DFT results

Within PBEsol+DMFT, gamma-iron disilicide (FeSi2) is found to have a linear specific heat coefficient γ of 9.231 mJ/(mol K²).
Within harmonic phonons (r2SCAN+U, with PBEsol+U's Born charges), monoclinic Li2CrO3 in C2/m is found to have a high-to-low edge ratio of the lowest vibrational band gap in r2SCAN with a Hubbard U correction (1 if no gap exists) of 1, a r2SCAN+U ZPE of 75.6 meV/atom, a vibrational entropy at 298 K (r2SCAN+U) of 85.2 J/(mol K) and a harmonic isochoric heat capacity at 298 K from r2SCAN with a Hubbard U correction of 108.6 J/(mol K).
Within r2SCAN+rVV10, amorphous Si0.85B0.15 (density 2.456 g/cm³) (remark: a learned potential made the glass) is found to have a vibrational entropy at room temperature of 2.33 k_B per atom and an E_ZPE of 65.3 meV/atom.
Within PBEsol+DMFT, the (11-20) surface of Co2AgCu in R-3m (3.9 Å film) is found to have a linear specific heat coefficient γ of 204.52 mJ/(mol K²).
Within r2SCAN, Pd-substituted CoSn2 (4 of 8 Co sites) is found to have a reaction volume change ΔV/V0 (elements → compound) of -13.47 %, a heat of formation of -0.1801 eV/atom and an E_hull (compound itself excluded from the hull) of 0.0336 eV/atom.
Within r2SCAN+U, triclinic NiV9O15 in P-1 is found to have an E_hull of 16 meV/atom, a total DOS at the Fermi energy of 0.21 per eV per atom, an unenhanced Sommerfeld coefficient γ of 12.2 mJ/(mol K²) and a D_calc of 5.00 g/cc.
Ag3Sb with Pd on 4 of 18 Ag sites and Ga on 1 of 6 Sb sites was studied in r2SCAN (remark: it fails the test of stability), where its reaction volume change ΔV/V0 (elements → compound) equals -7.86 %, its heat of formation equals -0.0816 eV/atom and its E_hull (compound itself excluded from the hull) equals 0.0973 eV/atom.
Within r2SCAN, tetragonal Zr5Fe2Pd in I4/mcm is found to have an E_hull of 106 meV/atom, a cohesive energy Ec of 5.39 eV atom⁻¹, a total DOS at the Fermi energy of 0.93 per eV per atom, an unenhanced Sommerfeld coefficient γ of 17.52 mJ/(mol K²) and a D_calc of 7.40 g/cc.